Bi2AsS2 (space group P-1)
functional: r2SCAN+D4
magnetic moment: 0.00 μB/formula unit

Ti$_{18}$Mo$_{6}$N$_{23}$ (space group Pmmm, #47)
functional: r²SCAN
net moment: 0.00 μB per formula unit

Ca$_{2}$FeO$_{4}$ (space group Cmce, #64)
functional: r2SCAN+U
remark: the magnetic order is undecided
magnetic moment: 4.00 μB/formula unit

Ag2Se (space group Pbcm)
functional: r2SCAN+D4
total spin moment: 0.00 μB per formula unit